Simulation summary

Crystal	Space group	Theory	Result
GeW2S6	P-1	r²SCAN+rVV10	cell volume V 1608 Å³; number of atoms in the cell 72
PdS	P4_2/mmc	DFT (PBEsol)	unit-cell volume (4 atoms) 73.49 Å³
ZrAl2O5	Cmcm	DFT (r2SCAN)	conventional cell volume 356.2 Å³; number of atoms in the cell 32
InB3P4	P-43m	DFT (PBEsol)	cell volume V (Z = 1) 116.8 Å³; volume per atom 14.60 Å³